Within r2SCAN, Sc<sub>4</sub>C<sub>2</sub>SbTe [P-6m2] is found to have a distance to the convex hull of 15 meV atom⁻¹, a cohesive energy of 5.46 eV atom⁻¹, a density of states at the Fermi level of 0.30 per eV per atom, an unrenormalised electronic heat capacity coefficient of 5.60 mJ/(mol K²), a density of 5.19 g cm⁻³ and a ΔH<sub>f</sub> (incl. SOC) of -0.937 eV atom⁻¹.
Ca<sub>2</sub>Au<sub>15</sub>Bi<sub>2</sub> [R-3m] was studied in r2SCAN, where its distance to the convex hull equals 38 meV atom⁻¹, its cohesive energy equals 3.41 eV atom⁻¹, its density of states at the Fermi level equals 0.32 per eV per atom, its unrenormalised electronic heat capacity coefficient equals 14.4 mJ/(mol K²), its density equals 14.58 g cm⁻³ and its ΔH<sub>f</sub> (incl. SOC) equals -0.245 eV atom⁻¹.
ordered Ga<sub>1.5</sub>Al<sub>1.5</sub>O<sub>4</sub> [Cm] was studied in r2SCAN, quasi-harmonic to first order, at constant pressure, with the electrons' part, if any, where its r2SCAN isobaric heat capacity at room temperature equals 123.2 J/(mol K).
Within r2SCAN, ThCr<sub>2</sub>Si<sub>2</sub> [I4/mmm] is found to have a distance to the convex hull of 0.0 meV atom⁻¹, a cohesive energy of 5.02 eV atom⁻¹, a density of states at the Fermi level of 0.33 per eV per atom, an unrenormalised electronic heat capacity coefficient of 3.85 mJ/(mol K²), a density of 7.25 g cm⁻³ and a ΔH<sub>f</sub> (incl. SOC) of -0.575 eV atom⁻¹. Measurements on it find a density of 7.53 g/cm³ (ThCr2Si2 type, X-ray density, X-ray diffraction).
Within r2SCAN, KC<sub>3</sub>O<sub>5</sub>N<sub>4</sub>H [P-1] is found to have a S<sub>vib</sub> at 50 K of 35 J/(mol K), a S<sub>vib</sub> at 100 K of 90 J/(mol K), a S<sub>vib</sub> at 200 K of 175 J/(mol K), a S<sub>vib</sub> at 298 K of 239 J/(mol K), a S<sub>vib</sub> at 600 K of 396 J/(mol K) and a S<sub>vib</sub> at 1000 K of 543 J/(mol K).
SrGeN2 [I-42d] was studied in PBEsol, where its frequency of the lowest Γ-point optical mode (negative values denote imaginary frequencies) equals 129.4 1/cm, its average high-frequency dielectric constant equals 5.796, its isotropically averaged linear thermal expansion coefficient (TEC) at room temperature equals 9.142 ppm/K, its mode-averaged Grüneisen parameter at room temperature equals 1.286, its C<sub>p</sub> at room temperature equals 78.12 J/(mol K) and its S(298.15 K) equals 88.00 J/(mol K).
SrCaRu2Si4 [Pm] was studied in r2SCAN, where its distance to the convex hull equals 11 meV atom⁻¹, its cohesive energy equals 5.05 eV atom⁻¹, its density of states at the Fermi level equals 0.38 per eV per atom, its unrenormalised electronic heat capacity coefficient equals 7.12 mJ/(mol K²) and its density equals 4.92 g cm⁻³.
Mn(PO<sub>4</sub>)F [P-1] was studied in r2SCAN+U, where its isochoric heat capacity C<sub>V</sub> at T = 50 K equals 9.8 J/(mol K), its isochoric heat capacity C<sub>V</sub> at T = 100 K equals 37.1 J/(mol K), its isochoric heat capacity C<sub>V</sub> at T = 200 K equals 85.4 J/(mol K), its isochoric heat capacity C<sub>V</sub> at T = 298 K equals 114.1 J/(mol K), its isochoric heat capacity C<sub>V</sub> at T = 600 K equals 151.9 J/(mol K) and its isochoric heat capacity C<sub>V</sub> at T = 1000 K equals 165.2 J/(mol K).
Within PBEsol+DMFT, TaRh<sub>2</sub> [Pnma] is found to have a γ<sub>el</sub> of 3.093 mJ/(mol K²).
Y3CrS6 [Pnnm] was studied in r2SCAN, where its isochoric heat capacity C<sub>V</sub> at T = 50 K equals 42 J/(mol K), its isochoric heat capacity C<sub>V</sub> at T = 100 K equals 124 J/(mol K), its isochoric heat capacity C<sub>V</sub> at T = 200 K equals 203 J/(mol K), its isochoric heat capacity C<sub>V</sub> at T = 298 K equals 226 J/(mol K), its isochoric heat capacity C<sub>V</sub> at T = 600 K equals 243 J/(mol K) and its isochoric heat capacity C<sub>V</sub> at T = 1000 K equals 247 J/(mol K).
Within PBEsol+DMFT, NiGa<sub>2</sub>Se<sub>4</sub> [I-4] is found to have a γ<sub>el</sub> of 32.389 mJ/(mol K²).
YTiSi<sub>3</sub> [P6<sub>3</sub>/mmc] was studied in r2SCAN, where its distance to the convex hull equals 73 meV atom⁻¹, its cohesive energy equals 5.20 eV atom⁻¹, its density of states at the Fermi level equals 0.25 per eV per atom, its unrenormalised electronic heat capacity coefficient equals 2.90 mJ/(mol K²) and its density equals 4.06 g cm⁻³.
FeAlF<sub>6</sub> [R-3] was studied in r2SCAN+U, where its isochoric heat capacity C<sub>V</sub> at T = 50 K equals 18.4 J/(mol K), its isochoric heat capacity C<sub>V</sub> at T = 100 K equals 62.4 J/(mol K), its isochoric heat capacity C<sub>V</sub> at T = 200 K equals 124.8 J/(mol K), its isochoric heat capacity C<sub>V</sub> at T = 298 K equals 156.0 J/(mol K), its isochoric heat capacity C<sub>V</sub> at T = 600 K equals 186.4 J/(mol K) and its isochoric heat capacity C<sub>V</sub> at T = 1000 K equals 194.4 J/(mol K).
Ni2Ge [P-62m] was studied in PBEsol+DMFT, where its γ<sub>el</sub> equals 2.847 mJ/(mol K²).
Ba2CoZnSe6 [Fm-3m] was studied in PBEsol+DMFT, where its γ<sub>el</sub> equals 46.31 mJ/(mol K²).
Within PBEsol+DMFT, CaVSe<sub>3</sub> [Pnma] is found to have a γ<sub>el</sub> of 34.955 mJ/(mol K²).
Cr<sub>3</sub>NiIr<sub>4</sub> [I4/mmm] was studied in r2SCAN, where its distance to the convex hull equals 26 meV atom⁻¹, its cohesive energy equals 5.64 eV atom⁻¹, its density of states at the Fermi level equals 1.00 per eV per atom, its unrenormalised electronic heat capacity coefficient equals 18.88 mJ/(mol K²), its density equals 15.41 g cm⁻³ and its ΔH<sub>f</sub> (incl. SOC) equals -0.198 eV atom⁻¹.
Within r2SCAN+U, BaFe(SeO4)2 [P-1] is found to have a S<sub>vib</sub> at 50 K of 28 J/(mol K), a S<sub>vib</sub> at 100 K of 85 J/(mol K), a S<sub>vib</sub> at 200 K of 190 J/(mol K), a S<sub>vib</sub> at 298 K of 271 J/(mol K), a S<sub>vib</sub> at 600 K of 446 J/(mol K) and a S<sub>vib</sub> at 1000 K of 590 J/(mol K).
WMoSe<sub>2</sub>S<sub>2</sub> [P-3m1] was studied in r2SCAN+rVV10, where its isochoric heat capacity C<sub>V</sub> at T = 50 K equals 23.4 J/(mol K), its isochoric heat capacity C<sub>V</sub> at T = 100 K equals 65.4 J/(mol K), its isochoric heat capacity C<sub>V</sub> at T = 200 K equals 114.0 J/(mol K), its isochoric heat capacity C<sub>V</sub> at T = 298 K equals 131.4 J/(mol K), its isochoric heat capacity C<sub>V</sub> at T = 600 K equals 144.6 J/(mol K) and its isochoric heat capacity C<sub>V</sub> at T = 1000 K equals 147.6 J/(mol K).
Within r2SCAN, quasi-harmonic to first order, at constant pressure, with the electrons' part, if any, BaCa2(AsO4)2 [R-3] is found to have a r2SCAN isobaric heat capacity at room temperature of 254 J/(mol K).
Within r2SCAN+rVV10, Cs<sub>2</sub>RbPa<sub>3</sub>S<sub>8</sub> [P1] is found to have a distance to the convex hull of 107 meV atom⁻¹, a cohesive energy of 5.14 eV atom⁻¹, a density of states at the Fermi level of 0.32 per eV per atom, an unrenormalised electronic heat capacity coefficient of 10.6 mJ/(mol K²), a density of 4.49 g cm⁻³ and a ΔH<sub>f</sub> (incl. SOC) of -1.750 eV atom⁻¹.
Within PBEsol+DMFT, ordered Fe<sub>3</sub>Si<sub>0.5</sub>Ge<sub>0.5</sub> [P-4m2] (2/2 superlattice) is found to have a γ<sub>el</sub> of 80.24 mJ/(mol K²).
Within r2SCAN, Yb7Au3 [P63mc] is found to have a distance to the convex hull of 0.0 meV atom⁻¹, a cohesive energy of 3.10 eV atom⁻¹, a density of states at the Fermi level of 0.83 per eV per atom, an unrenormalised electronic heat capacity coefficient of 19.7 mJ/(mol K²), a density of 10.53 g cm⁻³ and a ΔH<sub>f</sub> (incl. SOC) of -0.680 eV atom⁻¹.
Within PBEsol+DMFT, Sc<sub>3</sub>TiN<sub>2</sub> [P6<sub>3</sub>/mmc] (pressure: 6 GPa) is found to have a γ<sub>el</sub> of 9.984 mJ/(mol K²).
Within r2SCAN, FeSi [Pm-3m] is found to have an isotropically averaged linear thermal expansion coefficient (TEC) at room temperature of 8.381 ppm/K, a mode-averaged Grüneisen parameter at room temperature of 2.006, a C<sub>p</sub> at room temperature of 42.10 J/(mol K) and a S(298.15 K) of 36.76 J/(mol K). Experimentally, FeSi (P213) has a linear thermal expansion coefficient of 12.7 10⁻⁶/K (293 to 1343 K), a heat capacity of 11.6 cal/(mol K) (293 K) and a standard entropy of 11 cal/(mol K) (298 K).
Within r2SCAN, Ca<sub>3</sub>Pd<sub>4</sub>Si<sub>2</sub> [C2/m] is found to have a distance to the convex hull of 74 meV atom⁻¹, a cohesive energy of 4.32 eV atom⁻¹, a density of states at the Fermi level of 0.45 per eV per atom, an unrenormalised electronic heat capacity coefficient of 9.54 mJ/(mol K²) and a density of 5.39 g cm⁻³.
NbSn [P2<sub>1</sub>3] was studied in PBEsol+DMFT, where its γ<sub>el</sub> equals 2.656 mJ/(mol K²).
ScCrPd<sub>4</sub>Ga<sub>2</sub> [P4/mmm] was studied in r2SCAN, where its distance to the convex hull equals 47 meV atom⁻¹, its cohesive energy equals 4.35 eV atom⁻¹, its density of states at the Fermi level equals 0.28 per eV per atom, its unrenormalised electronic heat capacity coefficient equals 5.28 mJ/(mol K²) and its density equals 9.08 g cm⁻³.
Within r2SCAN+rVV10, defect chalcopyrite HgGa<sub>2</sub>Te<sub>4</sub> is found to have an isochoric heat capacity C<sub>V</sub> at T = 50 K of 85.4 J/(mol K), an isochoric heat capacity C<sub>V</sub> at T = 100 K of 135.1 J/(mol K), an isochoric heat capacity C<sub>V</sub> at T = 200 K of 162.4 J/(mol K), an isochoric heat capacity C<sub>V</sub> at T = 298 K of 168.7 J/(mol K), an isochoric heat capacity C<sub>V</sub> at T = 600 K of 172.9 J/(mol K) and an isochoric heat capacity C<sub>V</sub> at T = 1000 K of 174.3 J/(mol K).
Within PBEsol+DMFT, Ti<sub>3</sub>In [I4/mmm] is found to have a γ<sub>el</sub> of 10.156 mJ/(mol K²).
Within r2SCAN, Y<sub>10</sub>RhAl<sub>3</sub> [P6<sub>3</sub>/mmc] is found to have a S<sub>vib</sub> at 50 K of 73 J/(mol K), a S<sub>vib</sub> at 100 K of 213 J/(mol K), a S<sub>vib</sub> at 200 K of 417 J/(mol K), a S<sub>vib</sub> at 298 K of 549 J/(mol K), a S<sub>vib</sub> at 600 K of 788 J/(mol K) and a S<sub>vib</sub> at 1000 K of 966 J/(mol K).
Within r2SCAN, Hf4TiCu [P4/mmm] is found to have a distance to the convex hull of 62 meV atom⁻¹, a cohesive energy of 5.69 eV atom⁻¹, a density of states at the Fermi level of 0.79 per eV per atom, an unrenormalised electronic heat capacity coefficient of 11.22 mJ/(mol K²), a density of 11.54 g cm⁻³ and a ΔH<sub>f</sub> (incl. SOC) of -0.024 eV atom⁻¹.